Simulation summary

PBEsol+DMFT predicts that the (110) surface of tetragonal intermetallic CoPtCu (P4mm) (film thickness 5.7 Å) has an electronic specific heat coefficient of 75.03 mJ/(mol K²).

DFT-r2SCAN predicts that rhombohedral intermetallic AgAu2Cd4 (R-3m) has a convex hull distance ΔE_hull of 0.0 meV atom⁻¹, a cohesive energy of the solid of 2.18 eV per atom, a N(E_F) of 0.29 per eV per atom, a Sommerfeld constant without mass enhancement of 4.69 mJ/(mol K²), a crystallographic density D_x of 11.05 g cm⁻³ and an E_form (SOC) of -0.187 eV per atom.

PET-OMAD-S (machine-learned potential) gives tetragonal ordered Ga0.25Al0.75As (I-42m) a lowest optical-branch frequency at the BZ center (negative for an imaginary mode) of 82.84 cm^-1, an average linear CTE at 300 K of 3.967 10⁻⁶/K, a heat-capacity-weighted average of the mode Grüneisen parameters at 300 K of 0.484, a constant-pressure heat capacity (Cp) at 300 K of 45.00 J/(mol K) and a S(298.15 K) of 59.56 J/(mol K).

PBEsol+DMFT gives the (100) surface of tetragonal BCrO4 (I-4) (film thickness 4.6 Å) an electronic specific heat coefficient of 52.128 mJ/(mol K²).

DFT-r2SCAN predicts that tetragonal V5Si4 (vanadium silicide) (P41212) has a convex hull distance ΔE_hull of 77 meV atom⁻¹, a cohesive energy of the solid of 5.18 eV per atom, a N(E_F) of 0.72 per eV per atom, a Sommerfeld constant without mass enhancement of 15.21 mJ/(mol K²) and a crystallographic density D_x of 5.13 g cm⁻³.

DFT-r2SCAN predicts that hexagonal intermetallic Y3Sc (P63/mmc) has a convex hull distance ΔE_hull of 23 meV atom⁻¹, a cohesive energy of the solid of 4.07 eV per atom, a N(E_F) of 0.86 per eV per atom, a Sommerfeld constant without mass enhancement of 8.12 mJ/(mol K²) and a crystallographic density D_x of 4.12 g cm⁻³.

DFT-r2SCAN gives SrNiZn (P-6m2) a convex hull distance ΔE_hull of 76 meV atom⁻¹, a cohesive energy of the solid of 2.76 eV per atom, a N(E_F) of 0.48 per eV per atom, a Sommerfeld constant without mass enhancement of 3.39 mJ/(mol K²) and a crystallographic density D_x of 5.27 g cm⁻³.

r2SCAN+DMFT at 600 K with a fixed double counting predicts that orthorhombic intermetallic NdNiAl4 (Cmcm) (remark: 4f levels left out) has a magnetic-ion contribution to the states at the poorer edge of the DMFT gap (0 if there is no gap or a wide band sets it) of 0.00 % and an electronic heat capacity coefficient by DMFT of 3.96 mJ/(mol K²).

DFT-r2SCAN gives orthorhombic intermetallic Nb2CoPt5 (Amm2) a convex hull distance ΔE_hull of 33 meV atom⁻¹, a cohesive energy of the solid of 6.37 eV per atom, a N(E_F) of 0.38 per eV per atom, a Sommerfeld constant without mass enhancement of 7.28 mJ/(mol K²), a crystallographic density D_x of 16.63 g cm⁻³ and an E_form (SOC) of -0.602 eV per atom.

DFT-r2SCAN predicts that tetragonal intermetallic Ba2Au4In3Bi (P-4m2) has a convex hull distance ΔE_hull of 65 meV atom⁻¹, a cohesive energy of the solid of 3.35 eV per atom, a N(E_F) of 0.61 per eV per atom, a Sommerfeld constant without mass enhancement of 14.3 mJ/(mol K²), a crystallographic density D_x of 9.83 g cm⁻³ and an E_form (SOC) of -0.620 eV per atom.

PBEsol+DMFT predicts that tetragonal ordered TiCo2In0.5Al0.5 (P4/mmm) has an electronic specific heat coefficient of 17.508 mJ/(mol K²).

PBEsol+DMFT gives tetragonal intermetallic NiCoSn4 (I422) an electronic specific heat coefficient of 7.278 mJ/(mol K²).

PBEsol+DMFT gives orthorhombic intermetallic WCoPt (Imm2) (uniaxial [010] strain of -2%) an electronic specific heat coefficient of 7.083 mJ/(mol K²).

DFT-r2SCAN gives Ca2Cu17 (R-3m) a convex hull distance ΔE_hull of 12 meV atom⁻¹, a cohesive energy of the solid of 3.76 eV per atom, a N(E_F) of 0.31 per eV per atom, a Sommerfeld constant without mass enhancement of 13.7 mJ/(mol K²) and a crystallographic density D_x of 7.50 g cm⁻³.

DFT-r2SCAN gives orthorhombic O8Si3Ti (Cmmm) a lowest optical-branch frequency at the BZ center (negative for an imaginary mode) of 170.0 cm^-1, an average linear CTE at 300 K of 4.375 10⁻⁶/K, a heat-capacity-weighted average of the mode Grüneisen parameters at 300 K of 1.246, a constant-pressure heat capacity (Cp) at 300 K of 182.5 J/(mol K) and a S(298.15 K) of 118.36 J/(mol K).

PBEsol+DMFT gives tetragonal intermetallic Sc2RuPt (P4/mmm) an electronic specific heat coefficient of 2.108 mJ/(mol K²).